Simulation summary

formula	symmetry	theory	result
famatinite Cu3SbS4	-	r2SCAN	unit cell volume 309.9 Å³; number of formula units Z 2
LaLuAl2O6	Imm2	MACE-MPA-0 (machine-learned potential)	unit cell volume 213.6 Å³; number of atoms in the cell 20
TaIr	Pmma	r2SCAN	unit cell volume (12 atoms) 190.1 Å³
In3Se2S2	C2/m	PBEsol	unit cell volume (14 atoms) 326.8 Å³